Simulation summary

NiZrP2 [P4/nmm] by PBE -> volume of the conventional unit cell (8 atoms) 116.8 Å³, volume per atom 14.60 Å³
lanthanum manganite [No. 15] by r2SCAN+U -> unit cell volume (20 atoms) 241.8 Å³
ordered Ga0.5Al0.5As0.5Sb0.5 [No. 25] by PBEsol -> unit-cell volume (4 atoms) 103.2 Å³
lithium ditellurite [No. 60] by r²SCAN -> unit cell volume (36 atoms) 509.8 Å³, volume per atom 14.16 Å³
ZnBeTe2 [No. 115] by r²SCAN -> cell volume (4 atoms) 102.1 Å³
CsRb2AsO4 [I-42m] by HSE06 -> unit cell volume 359.0 Å³, number of atoms in the cell 16
SrIn4I6 [No. 128] by r2SCAN+rVV10 -> conventional cell volume 843.7 Å³, number of formula units Z 2
Al2GeS [No. 122] by PBEsol -> unit cell volume 348.8 Å³, number of atoms in the cell 16
MgLi8 [No. 139] by r²SCAN -> unit cell volume (18 atoms) 373.6 Å³
HfNbGeC [No. 164] by r²SCAN -> cell volume (Z = 2) 120.6 Å³
bromine [No. 14] by rVV10 -> cell volume V (4 atoms) 125.5 Å³, volume per atom 31.37 Å³
Si3As4 [No. 215] by BLYP -> cell volume (Z = 1) 170.3 Å³, volume per atom 24.32 Å³
BaRh2InGa [No. 129] by r²SCAN -> volume of the unit cell 215.6 Å³, number of formula units Z 2, volume per atom 21.56 Å³
Pt2Se3S [No. 12] by rev-vdW-DF2 -> unit-cell volume 480.0 Å³, number of formula units Z 4
CsRbH2 [P4/mmm] by r²SCAN -> unit-cell volume 101.5 Å³, number of formula units Z 1
cadmium indium sulfide [No. 87] by r²SCAN -> volume of the conventional unit cell 365.9 Å³, number of formula units Z 2, volume per atom 26.14 Å³
Ni2CoBr6 [No. 12] by r2SCAN+U+rVV10 -> unit cell volume 432.2 Å³, number of atoms in the cell 18, volume per atom 24.01 Å³
Hf6CoRh5 [No. 65] by r²SCAN -> unit-cell volume (Z = 2) 409.2 Å³
Y2MgAu3Al4 [No. 115] by r²SCAN -> unit cell volume (10 atoms) 198.0 Å³, volume per atom 19.80 Å³
SNF [No. 114] by PET-OMat-S+D3(BJ) (machine-learned potential) -> unit cell volume 352.1 Å³, number of atoms in the cell 24
Hg8Te3Se2S3 [No. 99] by PBE -> unit cell volume 578.2 Å³, number of formula units Z 1
A-gadolinia by PBEsol -> unit cell volume (Z = 1) 69.26 Å³
PuBr2Cl6 [C2/c] by r2SCAN+rVV10 -> unit cell volume 1128 Å³, number of atoms in the cell 36
In4PAs2Sb [No. 6] by PBEsol -> unit-cell volume 232.4 Å³, number of formula units Z 1